{"compound": "Ag15In4Sb", "space_group": "P4/mmm", "method": "r²SCAN", "unscreened plasma energy of free electrons [eV]": 6.81, "least unscreened plasma energy over polarisations [eV]": 6.05, "plasmonic quality −ε1/ε2 at 633 nm": 2.2, "sunlight absorbed by an opaque piece [%]": 18, "daylight through a 10 nm film [%]": 37, "width of hyperbolic range [eV]": 0.00}
{"compound": "Y4Cu2AuSb8", "space_group": "I-42m, No. 121", "method": "r²SCAN", "wavelength (dip in reflectance) [nm]": 720, "reflectance (dip in reflectance) [%]": 47}
{"compound": "Ca2AlNbO6", "space_group": "C2/m, No. 12", "method": "HSE06+BSE", "binding energy of the lowest direct exciton [eV]": 1.021, "refractive index at 589 nm with excitons": 2.133}
{"compound": "tetragonal Pt3Ge(101) on top of TiO2(101) (P42/mnm)", "method": "r²SCAN+rVV10 with HSE06 band edges", "remark": "this method failed a lab check: a barrier's change between two metals on one substrate", "electron barrier [eV]": 0.58, "hole barrier [eV]": 2.80}